Simulation summary

crystal  space group  case  theory  remark  result
1T-tin diselenide  -  point defect Ga_{Sn}  HSE06  further charges may be stable  ε(+/−) − E_v 0.50 eV; E_c − ε(+/−) 0.81 eV
Ba2CdAl7  P-4m2  -  r2SCAN  -  electric field gradient (EFG) V_zz at barium nuclei 2.99 ×10²¹ V/m²; Ba quadrupolar asymmetry parameter η_Q 0.54; absolute value of the nuclear quadrupole coupling constant of barium 17.1 MHz; highest zero-field quadrupole resonance frequency of the Ba nuclei 8.94 MHz; electric field gradient (EFG) V_zz at cadmium nuclei -7.49 ×10²¹ V/m²; Cd quadrupolar asymmetry parameter η_Q 0.00
Al0.5Ga0.5As0.625Sb0.375–InxGa1−xAs (x = 0.25) heterointerface, coherently strained to (001)-oriented In0.5625Al0.4375P  -  -  HSE06 + spin-orbit coupling  -  conduction band discontinuity ΔE_c (positive if higher in In0.25Ga0.75As) -0.643 eV; valence band discontinuity ΔE_v (positive if higher in Al0.5Ga0.5As0.625Sb0.375) 0.179 eV; calculated band gap of Al0.5Ga0.5As0.625Sb0.375 1.381 eV; calculated band gap of In0.25Ga0.75As 0.917 eV
orthorhombic CoGe3Sr  Cmmm  -  r2SCAN  -  N(E_F) 0.47 per eV per atom
chalcopyrite copper aluminum disulfide  -  under biaxial strain of -1% in the (110) plane  r2SCAN  -  ε_⊥ (normal to the (110) plane) 0.825 %
tetragonal ordered Hf0.25Ti0.75  P4/mmm  -  r2SCAN+SOC  -  average volume per atom 18.6 Å³ per atom
rhombohedral PS3Sn  R-3  nanosheet, 2-layer slab  HSEsol  -  calculated bandgap energy 2.17 eV
cubic CoCu4Hf  F-43m  -  PBEsol+DMFT  -  highest long-lived on-site d-electron moment in the paramagnetic (PM) phase 0.753 μB; maximum equal-time d-shell moment 1.558 μB; ratio of the quasiparticle effective mass to the band mass 1.648
rhombohedral molybdenum dioxide  R3m  T/K = 600  r2SCAN+U+rVV10  -  frequency at which the normalised accumulated lattice thermal conductivity reaches 50% 117 cm⁻¹; frequency at which the normalised accumulated lattice thermal conductivity reaches 90% 279 cm⁻¹
trigonal Mg7Zn2  P-3m1  -  r2SCAN  -  average net Bader charge per Zn atom -2.77 e
rhombohedral AlO3Ti  R3m  -  HSE06  -  photon energy at which the absorption coefficient reaches 10 μm⁻¹ 5.103 eV; reflectivity at 589 nm 11.29 %; real refractive index (589 nm) 2.012; k (589 nm) 0.000; real refractive index (193 nm) 2.346; k (193 nm) 0.772
monoclinic Au3Ba7Ir  Cm  -  r2SCAN  -  elastic shear modulus 7.5 GPa; modulus of elasticity 20.2 GPa; Poisson ratio 0.34; theoretical density 6.56 g cm⁻³; bulk modulus of elasticity 20.4 GPa; universal anisotropic index 0.84
monoclinic CuLaSe2  P21/c  -  HSE06 + spin-orbit coupling  -  intrinsic σ/τ along the most conductive axis at 900 K 0.00018 ×10¹⁸ per Ω m s; intrinsic conductivity per relaxation time σ/τ at 900 K along the second most conductive axis 0.00013 ×10¹⁸ per Ω m s; undoped σ/τ along the least conducting axis at 900 K 6.9e-05 ×10¹⁸ per Ω m s
MgGaAlTe4  I-4  -  r2SCAN  -  elastic shear modulus 17 GPa; modulus of elasticity 43 GPa
orthorhombic BiCsO6U  Imma  -  r2SCAN  -  average net Bader charge per Cs atom 0.92 e; average net Bader charge per Bi atom 2.65 e; average net Bader charge per U atom 3.04 e; average net Bader charge per O atom -1.10 e
HfZnAl2  P4/mmm  -  r2SCAN  -  electronic density of states N(E_F) with SO coupling 0.24 per eV per atom; cohesive energy with SOC 4.09 eV/atom